With PBEsol, we obtain for In3Al5Sb8 (Cm) a unit cell volume of 993.7 Å³ and a number of formula units Z of 2. Calculations on MgHgIrCu3 (R3m) with PBEsol yield a cell volume V (hexagonal axes) of 262.3 Å³, a number of formula units Z of 3 and a volume per atom of 14.57 Å³. With r2SCAN, we obtain for BaLa4Ag5 (P4/mmm) a conventional cell volume (Z = 1) of 288.8 Å³ and a volume per atom of 28.88 Å³. With PBE+U, we obtain for LuFeO3 orthoferrite a cell volume V of 226.0 Å³ and a number of formula units Z of 4. Calculations on CoMnF6 (C2) with PBE+U yield a cell volume V (Z = 4) of 428.2 Å³. Calculations on tetrairon nitride (Pm-3m) with PBE (remark: doubtful) yield a cell volume of 54.52 Å³, a number of formula units Z of 1 and a volume per atom of 10.90 Å³. With PET-OMAD-S (machine-learned potential), we obtain for Na2InH5 (P4/mmm) a volume of the conventional unit cell of 115.4 Å³ and a number of formula units Z of 1. With r2SCAN, we obtain for Ba2RuTaO6 (Fm-3m) a cell volume V of 532.8 Å³, a number of atoms in the cell of 40 and a volume per atom of 13.32 Å³. With optB86b-vdW+U, we obtain for Hg2SSe (R3m) a cell volume (hexagonal axes) of 337.0 Å³, a number of formula units Z of 3 and a volume per atom of 28.08 Å³. With MACE-MPA-0 (machine-learned potential), we obtain for Hg2STe (P4/mmm) a conventional cell volume of 102.9 Å³ and a number of formula units Z of 1. With optB88-vdW, we obtain for Co2Al2Ge (P-3m1) a conventional cell volume (Z = 1) of 67.70 Å³. Calculations on AlBN2 (R3m) with PBE+D3 yield a unit cell volume (hexagonal axes, Z = 3) of 98.82 Å³. Calculations on Hf4SSe5Te2 (P3m1) with PBE+D3(BJ) yield a volume of the conventional unit cell of 298.6 Å³ and a number of atoms in the cell of 12. With PBE, we obtain for Al3N2As (P3m1) a volume of the conventional unit cell (Z = 1) of 83.37 Å³ and a volume per atom of 13.89 Å³. Calculations on NiZnC6N6 (Fm-3m) with r2SCAN yield a conventional cell volume of 1088 Å³ and a number of formula units Z of 4. With r2SCAN, we obtain for Lu5Cu4Al (P4/mmm) a cell volume of 195.6 Å³ and a number of formula units Z of 1.